Calculated properties

1. Nb3GaC (Cmcm): phonons alone in r2SCAN, at 300 K electronic mean free path ℓ at T = 300 K from r²SCAN, with any spin–orbit coupling correction included 4.2 nm, resistivity due to electron-phonon scattering at 300 K 49.01 uOhm cm